[HSE06] Cu2O (Pn-3m), vacancy of Cu next to interstitial H: binding energy (V_Cu^- + H_i^+ ⇌ (V_Cu-H_i)^0, positive if bound) = 2.63 eV
[r2SCAN+rVV10] SrRuGe (P4/nmm): average Bader charge of Sr = 1.28 e, average Bader charge of Ru = -0.65 e, average Bader charge of Ge = -0.63 e
[r2SCAN] CuGe4La2Rh (Amm2): bulk modulus = 97 GPa
[r2SCAN] CaIr4Sn6 (I-42m): cell volume per atom = 21.5 Å^3/atom
[r2SCAN] MnO8PaPu2 (P-1): dNN(Mn–O) = 1.91 Å, dNN(Pa–O) = 2.14 Å, dNN(Pu–O) = 2.23 Å
[r2SCAN] AlCuGaLiS4 (101) (I-4): surface formation energy = 0.57 J/m^2
[HSE06] FeBO3 (P63/mmc): computed VBM–CBM gap = 2.95 eV
[r2SCAN] CuH4La (P21/m): interband imaginary permittivity ε″ at 0.5 eV = 4.6, interband imaginary permittivity ε″ at 0.75 eV = 4.4, interband imaginary permittivity ε″ at 1 eV = 8.3, interband imaginary permittivity ε″ at 1.25 eV = 14, interband imaginary permittivity ε″ at 1.5 eV = 16, interband imaginary permittivity ε″ at 2 eV = 12
[HSE06] AgAsO2 (P21): computed Eg (direct) = 3.99 eV
[r2SCAN] AlAs2LiO7 (C2) (remark: signs depend on the cell's orientation): ionic contribution to the Pockels coefficient r61 = -2.36 pm/V, ionic contribution to the Pockels coefficient r63 = 2.26 pm/V, ionic contribution to the Pockels coefficient r32 = -0.44 pm/V, ionic contribution to the Pockels coefficient r41 = 0.69 pm/V, ionic contribution to the Pockels coefficient r12 = -0.14 pm/V, ionic contribution to the Pockels coefficient r43 = 0.27 pm/V
[PBEsol+D3(BJ)] AsB5N3P (Imm2): computed minimum vertical band gap = 0.364 eV
[r2SCAN+U] Cr3CsNi2O12Rb (P213) (remark: the magnetic order is undecided): maximum magnetic moment on an individual atom = 1.70 μ_B, saturation magnetic polarisation Js = 0.04 T, ferromagnetic stabilization energy relative to the lowest competing magnetic order = -1 meV per magnetic atom
[r2SCAN+rVV10] beta-B2O3 (Cmc21), (310) surface: surface formation energy = 1.08 J/m^2; vs experiment: B2O3 (phase not stated): mean surface energy = 0.096 J/m² (solid)
[r2SCAN] Cu6Se2Te (C2/c): Se 4p orbital occupancy per atom = 4.8, barycentre of the filled part of the Se 4p band referenced to the valence band edge Ev = -4.32 eV
[PBE0] CuAu-ordered Ga0.5Al0.5N: computed minimum vertical band gap = 4.894 eV
[PBEsol+SOC] Cr4NbTi (F-43m): electronic DOS in a window of about ±0.2 eV centered on the Fermi energy = 0.686 states/eV per atom
[r2SCAN+U+rVV10] beta-Br3Ti, temp. 300 K: median mean free path (MFP) of heat-conducting phonons = 19 nm, median speed of heat-carrying phonons = 2.4 km s⁻¹, median relaxation time of heat-carrying phonons = 7.6 ps
[r2SCAN] CaGa4LaRh2 (Amm2): Ga 4s orbital occupancy per atom = 1.2, EF-referenced center of mass of the occupied Ga 4s partial DOS = -6.55 eV, Ga 4p orbital occupancy per atom = 2.1, EF-referenced center of mass of the occupied Ga 4p partial DOS = -2.84 eV
[HSE06] NaZr2N3 (P-3m1): computed Eg (direct) = 3.47 eV, mass per unit volume = 5.33 g/cc
[mBEEF] ordered Al0.5Ga1.5PBi (C2) (remark: doubtful: it includes the strain energy of another functional's geometry): formation enthalpy = -0.20 eV/atom
[r2SCAN] MgPd15Sb4 (P4/mmm): cell volume per atom = 16.1 Å^3/atom
[r2SCAN] Zr3CoGa5 (P-62m): dNN(Co–Ga) = 2.54 Å, shortest Ga–Ga distance = 2.57 Å, dNN(Zr–Co) = 2.62 Å
[r2SCAN] IrLa2 (Pnma): interband imaginary permittivity ε″ at 3 eV = 12, interband imaginary permittivity ε″ at 5 eV = 8.4
[r2SCAN] ordered Pb2CdSe2.5Te0.5 (P-3m1) (remark: without LO-TO splitting): highest phonon wavenumber at q = 0 (without LO–TO splitting) = 155 cm-1